Simulation summary

At the DFT (r2SCAN) level, orthorhombic HfMoCr in Imma shows an electron occupation of the 5d subshell per hafnium atom of 2.9, an occupied Hf 5d band centre relative to EF of -1.74 eV, an electron occupation of the 4d subshell per molybdenum atom of 5.3, an occupied Mo 4d band centre relative to EF of -2.25 eV, an electron occupation of the 3d subshell per chromium atom of 5.0 and an occupied Cr 3d band centre relative to EF of -1.84 eV.
At the DFT (r2SCAN) level, Cr5Se6 in P-31c shows an electron occupation of the 3d subshell per chromium atom of 4.8, an occupied Cr 3d band centre relative to EF of -2.56 eV, an electron occupation of the 4p subshell per selenium atom of 4.7 and an occupied Se 4p band centre relative to EF of -4.01 eV.
According to DFT (r2SCAN), monoclinic Ti2V4Fe3C3 in C2/c has an electron occupation of the 3d subshell per titanium atom of 2.8, an occupied Ti 3d band centre relative to EF of -2.31 eV, an electron occupation of the 3d subshell per vanadium atom of 3.9, an occupied V 3d band centre relative to EF of -2.65 eV, an electron occupation of the 3d subshell per iron atom of 6.7 and an occupied Fe 3d band centre relative to EF of -2.59 eV.
According to DFT (r2SCAN), orthorhombic ScRh3Ga2 in Cmmm has an electron occupation of the 3d subshell per scandium atom of 1.8, an occupied Sc 3d band centre relative to EF of -3.19 eV, an electron occupation of the 4d subshell per rhodium atom of 8.4, an occupied Rh 4d band centre relative to EF of -2.97 eV, an electron occupation of the 4s subshell per gallium atom of 1.0 and an occupied Ga 4s band centre relative to EF of -7.76 eV.
At the r²SCAN+U level, LiCuInF6 in P42nm shows an electron occupation of the 2p subshell per fluorine atom of 5.6 and a centre of gravity of the occupied F 2p states with respect to the top of the valence band of -2.84 eV.
At the DFT (r2SCAN) level, hexagonal ordered Hf0.5Zr0.5Cu2Al in P-6m2 shows an electron occupation of the 3p subshell per aluminum atom of 2.7 and an occupied Al 3p band centre relative to EF of -3.09 eV.
According to DFT (r2SCAN), rhombohedral SrCuAu4Sn2 in R-3m has an electron occupation of the 5p subshell per tin atom of 3.1 and an occupied Sn 5p band centre relative to EF of -3.36 eV.
At the DFT (r2SCAN) level, orthorhombic YCu5Zn7 in Imm2 shows an electron occupation of the 4d subshell per yttrium atom of 2.8, an occupied Y 4d band centre relative to EF of -2.34 eV, an electron occupation of the 3d subshell per copper atom of 9.8, an occupied Cu 3d band centre relative to EF of -3.30 eV, an electron occupation of the 3d subshell per zinc atom of 10 and an occupied Zn 3d band centre relative to EF of -7.56 eV.
According to DFT (r2SCAN), monoclinic Y2Rh2In3 in C2/m has an electron occupation of the 5p subshell per indium atom of 2.2 and an occupied In 5p band centre relative to EF of -2.97 eV.
According to DFT (r2SCAN), hexagonal La2Si3O9 in P63/m has an electron occupation of the 5d subshell per lanthanum atom of 1.0, a centre of gravity of the occupied La 5d states with respect to the top of the valence band of -2.56 eV, an electron occupation of the 4f subshell per lanthanum atom of 0.2, a centre of gravity of the occupied La 4f states with respect to the top of the valence band of -1.55 eV, an electron occupation of the 3p subshell per silicon atom of 0.9 and a centre of gravity of the occupied Si 3p states with respect to the top of the valence band of -4.07 eV.
According to DFT (r2SCAN), tetragonal ScMg4Pd5 in P4/mmm has an electron occupation of the 3d subshell per scandium atom of 1.8, an occupied Sc 3d band centre relative to EF of -2.65 eV, an electron occupation of the 4d subshell per palladium atom of 9.6 and an occupied Pd 4d band centre relative to EF of -3.41 eV.
At the r²SCAN+U level, Ac3CuMn2O9 in P-3m1 shows an electron occupation of the 5f subshell per actinium atom of 0.4, an occupied Ac 5f band centre relative to EF of -3.76 eV, an electron occupation of the 2p subshell per oxygen atom of 4.9 and an occupied O 2p band centre relative to EF of -3.73 eV.
At the DFT (r2SCAN) level, Cu4Al in P21/m shows an electron occupation of the 3d subshell per copper atom of 9.8, an occupied Cu 3d band centre relative to EF of -3.42 eV, an electron occupation of the 3p subshell per aluminum atom of 2.9 and an occupied Al 3p band centre relative to EF of -4.05 eV.
At the DFT (r2SCAN) level, monoclinic KUO2(SO4)(OH)·H2O in P21/c shows an electron occupation of the 3p subshell per potassium atom of 6.0, a centre of gravity of the occupied K 3p states with respect to the top of the valence band of -10.68 eV, an electron occupation of the 6d subshell per uranium atom of 1.7, a centre of gravity of the occupied U 6d states with respect to the top of the valence band of -3.31 eV, an electron occupation of the 5f subshell per uranium atom of 2.6 and a centre of gravity of the occupied U 5f states with respect to the top of the valence band of -1.60 eV.
At the DFT (r2SCAN) level, monoclinic Pt2Ag3Au4 in C2/m shows an electron occupation of the 5d subshell per platinum atom of 9.2, an occupied Pt 5d band centre relative to EF of -2.38 eV, an electron occupation of the 4d subshell per silver atom of 9.8, an occupied Ag 4d band centre relative to EF of -4.45 eV, an electron occupation of the 5d subshell per gold atom of 9.8 and an occupied Au 5d band centre relative to EF of -4.21 eV.
According to r²SCAN+rVV10, monoclinic C7H7BO3 in Cc has an electron occupation of the 2p subshell per oxygen atom of 4.8 and a centre of gravity of the occupied O 2p states with respect to the top of the valence band of -3.78 eV.